{"formula": "trigonal PbCr₂O₆", "sg": "P3̄1m", "xc": "r²SCAN", "remark": "another spin order may be lower", "magnetic moment [μB per formula unit]": 2.14}
{"formula": "tetragonal Sc₂RuFe", "sg": "P4/mmm", "xc": "GGA-PBEsol", "remark": "another spin order may be lower", "total spin moment [μB per formula unit]": 1.24}
{"formula": "orthorhombic LiMnNbO₄", "sg": "Imma", "xc": "optB88-vdW", "remark": "not the ground state", "magnetic moment per formula unit [μB]": 3.68}
{"formula": "SrCaFeNbO6", "sg": "F-43m", "xc": "PW91", "remark": "other calculations of this phase find no net moment", "magnetic moment per formula unit [μB]": 1.0}